{"formula": "PtSeS", "sg": "P21/m", "case": "T/K = 600", "xc": "r2SCAN+rVV10", "grain-interior phonon thermal conductivity parallel to a at 100 nm grain size [W/mK]": 0.81, "κ_L ∥ b (within one 100 nm grain) [W/mK]": 21, "lattice thermal conductivity κ_L of an individual 100 nm crystallite along the c axis [W/mK]": 19}
{"formula": "SrPS4", "sg": "P-1", "case": "at 300 K", "xc": "r2SCAN+rVV10", "grain-interior phonon thermal conductivity parallel to a at 100 nm grain size [W/mK]": 0.69, "κ_L ∥ b (within one 100 nm grain) [W/mK]": 0.71, "lattice thermal conductivity κ_L of an individual 100 nm crystallite along the c axis [W/mK]": 0.97}
{"formula": "marcasite FeTe2", "sg": "Pnnm", "case": "at 600 K", "xc": "r2SCAN meta-GGA", "grain-interior phonon thermal conductivity parallel to a at 100 nm grain size [W/mK]": 6.4, "κ_L ∥ b (within one 100 nm grain) [W/mK]": 5.8, "lattice thermal conductivity κ_L of an individual 100 nm crystallite along the c axis [W/mK]": 6.1}
{"formula": "DySBr", "sg": "Pmmn", "case": "T/K = 300", "xc": "r2SCAN+rVV10", "grain-interior phonon thermal conductivity parallel to a at 100 nm grain size [W/mK]": 3.6, "κ_L ∥ b (within one 100 nm grain) [W/mK]": 3.6, "lattice thermal conductivity κ_L of an individual 100 nm crystallite along the c axis [W/mK]": 0.42}
{"formula": "KTe3O6F", "sg": "R-3", "case": "T/K = 300", "xc": "r2SCAN meta-GGA", "grain-interior phonon thermal conductivity parallel to a at 100 nm grain size [W/mK]": 1.3, "κ_L ∥ b (within one 100 nm grain) [W/mK]": 1.3, "lattice thermal conductivity κ_L of an individual 100 nm crystallite along the c axis [W/mK]": 0.45}
{"formula": "SrFe3(P2O7)2", "sg": "P21/c", "case": "at 600 K", "xc": "r2SCAN+U", "grain-interior phonon thermal conductivity parallel to a at 100 nm grain size [W/mK]": 1.7, "κ_L ∥ b (within one 100 nm grain) [W/mK]": 1.5, "lattice thermal conductivity κ_L of an individual 100 nm crystallite along the c axis [W/mK]": 1.7}
{"formula": "Zr2FeS4", "sg": "Cm", "case": "T/K = 300", "xc": "r2SCAN meta-GGA", "grain-interior phonon thermal conductivity parallel to a at 100 nm grain size [W/mK]": 3.7, "κ_L ∥ b (within one 100 nm grain) [W/mK]": 8.0, "lattice thermal conductivity κ_L of an individual 100 nm crystallite along the c axis [W/mK]": 5.7}
{"formula": "sodium orthotitanate", "sg": "P-1", "case": "T/K = 600", "xc": "r2SCAN meta-GGA", "grain-interior phonon thermal conductivity parallel to a at 100 nm grain size [W/mK]": 1.9, "κ_L ∥ b (within one 100 nm grain) [W/mK]": 1.9, "lattice thermal conductivity κ_L of an individual 100 nm crystallite along the c axis [W/mK]": 2.0}
{"formula": "potassium gadolinium tungstate", "sg": "C2/c", "case": "T/K = 600", "xc": "r2SCAN meta-GGA", "grain-interior phonon thermal conductivity parallel to a at 100 nm grain size [W/mK]": 1.4, "κ_L ∥ b (within one 100 nm grain) [W/mK]": 1.1, "lattice thermal conductivity κ_L of an individual 100 nm crystallite along the c axis [W/mK]": 1.8}
{"formula": "Nb3O7F", "sg": "Cm", "case": "T/K = 600", "xc": "r2SCAN meta-GGA", "grain-interior phonon thermal conductivity parallel to a at 100 nm grain size [W/mK]": 3.1, "κ_L ∥ b (within one 100 nm grain) [W/mK]": 3.5, "lattice thermal conductivity κ_L of an individual 100 nm crystallite along the c axis [W/mK]": 4.4}
{"formula": "Mg5CaSb4", "sg": "P-3m1", "case": "T/K = 300", "xc": "r2SCAN+rVV10", "grain-interior phonon thermal conductivity parallel to a at 100 nm grain size [W/mK]": 1.4, "κ_L ∥ b (within one 100 nm grain) [W/mK]": 1.4, "lattice thermal conductivity κ_L of an individual 100 nm crystallite along the c axis [W/mK]": 1.1}
{"formula": "In3AgP2Te2", "sg": "P-4m2", "case": "T/K = 300", "xc": "r2SCAN+rVV10", "grain-interior phonon thermal conductivity parallel to a at 100 nm grain size [W/mK]": 2.0, "κ_L ∥ b (within one 100 nm grain) [W/mK]": 2.0, "lattice thermal conductivity κ_L of an individual 100 nm crystallite along the c axis [W/mK]": 0.56}
{"formula": "AgScSe2O8", "sg": "C2/m", "case": "T/K = 300", "xc": "r2SCAN meta-GGA", "grain-interior phonon thermal conductivity parallel to a at 100 nm grain size [W/mK]": 1.1}
{"formula": "CrGeSe3", "sg": "R-3", "case": "T/K = 300", "xc": "r2SCAN+rVV10", "grain-interior phonon thermal conductivity parallel to a at 100 nm grain size [W/mK]": 8.4, "κ_L ∥ b (within one 100 nm grain) [W/mK]": 8.4, "lattice thermal conductivity κ_L of an individual 100 nm crystallite along the c axis [W/mK]": 0.81}
{"formula": "barium iron niobate", "sg": "P63/mmc", "case": "T/K = 300", "xc": "r2SCAN+U", "grain-interior phonon thermal conductivity parallel to a at 100 nm grain size [W/mK]": 2.5, "κ_L ∥ b (within one 100 nm grain) [W/mK]": 2.5, "lattice thermal conductivity κ_L of an individual 100 nm crystallite along the c axis [W/mK]": 2.1}
{"formula": "AlOF", "sg": "Pnma", "case": "at 600 K", "xc": "r2SCAN meta-GGA", "grain-interior phonon thermal conductivity parallel to a at 100 nm grain size [W/mK]": 3.7, "κ_L ∥ b (within one 100 nm grain) [W/mK]": 3.2, "lattice thermal conductivity κ_L of an individual 100 nm crystallite along the c axis [W/mK]": 3.0}